DFT results

According to DFT-r2SCAN, hexagonal RuHf6As2 in P-62m, hexagonal has a lightness (L*) of 77, a colour parameter a* of 3, a CIELAB b* (+ yellow, − blue) of 2 and a chroma in the CIE L*a*b* colour space of 4.

At the DFT-r2SCAN level, orthorhombic Pd2Ca2Si in Fdd2, orthorhombic shows a lightness (L*) of 79, a colour parameter a* of 0.00, a CIELAB b* (+ yellow, − blue) of 8 and a chroma in the CIE L*a*b* colour space of 8.